compound & symmetry & system & functional & CBM depth below vacuum [eV] \\
\hline
(0001) rhombohedral BiAsSe3 surface & R3m & terminated by Se over Bi, from the bulk band edges & r2SCAN+rVV10 & 5.04 \\